First-principles data

According to MS-PBEl, InZrCu4 (F-43m) has a volume of the unit cell of 348.3 Å³ and a number of atoms in the cell of 24.

According to DFT-r2SCAN, Hg₄ZnSeTe₄ (P1) has a unit cell volume of 327.3 Å³, a number of formula units Z of 1 and a volume per atom of 32.73 Å³.

According to DFT-PBEsol, ordered Ga₀.₂₅Al₀.₇₅P (Pmm2) has a conventional cell volume (8 atoms) of 163.1 Å³.

At the DFT-r2SCAN level, beta-BaB₂O₄ shows a unit cell volume (hexagonal axes, Z = 18) of 1738 Å³ and a volume per atom of 13.79 Å³.

According to DFT-HSE06, Mg2VO4 (I41/amd) has a volume of the unit cell (Z = 4) of 287.6 Å³.

At the BEEF-vdW level, InBa₃S₄Cl (I4/mcm) shows a conventional cell volume (Z = 4) of 1055 Å³.

At the r2SCAN+rVV10 level, zinc-blende ZnSe (F-43m) shows a volume of the conventional unit cell of 180.0 Å³, a number of atoms in the cell of 8 and a volume per atom of 22.50 Å³.

According to rVV10, VS2H (R3m) has a unit cell volume (hexagonal axes, 12 atoms) of 163.2 Å³ and a volume per atom of 13.60 Å³.

According to DFT-r2SCAN, defect chalcopyrite Al₂CdTe₄ has a unit cell volume (14 atoms) of 463.0 Å³.

At the PET-OMat-S (machine-learned potential) level, SnInAg₆ (Pmm2) shows a unit-cell volume of 158.1 Å³ and a number of atoms in the cell of 8.

According to DFT-r2SCAN, PdLi₆H₈ (Fm3̄m) has a conventional cell volume of 519.6 Å³ and a number of formula units Z of 4.

At the DFT-r2SCAN level, Hf₆SeS₅ (P6̄2m) shows a cell volume of 208.0 Å³ and a number of atoms in the cell of 12.

According to DFT-r2SCAN, NiGe₃ (R3̄m) has a volume of the unit cell (hexagonal axes) of 435.6 Å³ and a number of formula units Z of 6.

According to DFT-PBEsol, Cd₂AgSbSe₄ (Cm) has a cell volume V (16 atoms) of 435.1 Å³ and a volume per atom of 27.20 Å³.

At the r2SCAN+D3(BJ) level, Li₂H₆S₃O (Cm) shows a volume of the conventional unit cell of 321.5 Å³, a number of atoms in the cell of 24 and a volume per atom of 13.40 Å³.

At the DFT-r2SCAN level, Nb₃Ta₄ (I4/mmm) shows a volume of the unit cell (Z = 2) of 252.9 Å³ and a volume per atom of 18.06 Å³.

According to DFT-r2SCAN, Y3AlC (Pm-3m) has a volume of the unit cell of 116.8 Å³ and a number of formula units Z of 1.

At the rev-vdW-DF2 level, MgZnI4 (P2/m) shows a unit cell volume of 198.4 Å³ and a number of atoms in the cell of 6.

According to rev-vdW-DF2, Se₄TeO (C2) (remark: doubtful) has a unit cell volume (24 atoms) of 619.3 Å³.

According to r2SCAN+rVV10, Tl2SbOF5 (I4mm) has a conventional cell volume of 317.5 Å³ and a number of formula units Z of 2.

According to DFT-r2SCAN, Ni8Ge2Si (C2/m) has a unit cell volume (22 atoms) of 245.7 Å³ and a volume per atom of 11.17 Å³.

According to PET-OMat-S (machine-learned potential), Co2PdNi3 (P3m1) has a volume of the unit cell (6 atoms) of 70.20 Å³ and a volume per atom of 11.70 Å³.

At the r2SCAN+rVV10 level, Be₃Ba₄SiO₆N₂ (C2/m) shows a volume of the conventional unit cell (Z = 4) of 870.4 Å³.

According to DFT-r2SCAN, ordered Cd₀.₅Zn₀.₅Sn₂O₅ (Amm2) has a volume of the unit cell of 437.3 Å³, a number of atoms in the cell of 32 and a volume per atom of 13.66 Å³.